Simulation summary

| Compound | Symmetry | Theory | Remark | Result |
|---|---|---|---|---|
| tetragonal dinickel silicide | P4/nmm | r2SCAN+rVV10 | - | conventional cell volume 66.89 Å³; number of atoms in the cell 6 |
| L10 CrPd | - | PBE | - | conventional cell volume (Z = 1) 28.78 Å³; volume per atom 14.39 Å³ |
| orthorhombic W3Mo2 | Fmmm | r2SCAN | - | conventional cell volume 317.3 Å³; number of formula units Z 4; volume per atom 15.87 Å³ |
| K2PdBr4F2 | C2/m | r2SCAN+rVV10 | - | conventional cell volume 453.6 Å³; number of formula units Z 2 |
| CaMgLa4Se3S3 | P2/m | PBEsol | - | conventional cell volume 294.6 Å³; number of formula units Z 1 |
| PbBaZr2O6 | P4/mmm | PBEsol | - | conventional cell volume (10 atoms) 144.3 Å³ |
| monoclinic TiMoS4 | Pm | PBE+D3(BJ) | - | conventional cell volume (6 atoms) 103.9 Å³ |
| Ge3C2 | Imm2 | r2SCAN | - | conventional cell volume (Z = 4) 274.1 Å³; volume per atom 13.71 Å³ |
| Na2LiF3 | C2/c | PBEsol | - | conventional cell volume (Z = 4) 265.7 Å³; volume per atom 11.07 Å³ |
| Ti5NbCo6 | Immm | SevenNet-l3i5 (machine-learned potential) | doubtful: it relaxed to a cell whose proportions differ from the given one's by over 8% | conventional cell volume 321.9 Å³; number of formula units Z 2; volume per atom 13.41 Å³ |
| cotunnite-type plumbous bromide | Pnma | WC | - | conventional cell volume (12 atoms) 355.5 Å³; volume per atom 29.62 Å³ |
| rhombohedral ordered PtGe0.25Si0.75 | R3m | PBEsol | - | conventional cell volume (hexagonal axes) 360.3 Å³; number of atoms in the cell 24; volume per atom 15.01 Å³ |
| orthorhombic ordered Cs0.5Rb0.5O | Imm2 | PBEsol | - | conventional cell volume (8 atoms) 189.1 Å³ |
| W4SO7 | R3 | PET-OMat-S (machine-learned potential) | - | conventional cell volume (hexagonal axes, 36 atoms) 438.5 Å³ |
| CuBeAuGeTe4 | I-4 | HSE06+D3 | - | conventional cell volume 407.7 Å³; number of formula units Z 2 |
| triclinic RbAgBr6 | P-1 | r2SCAN+rVV10 | - | conventional cell volume 278.6 Å³; number of atoms in the cell 8 |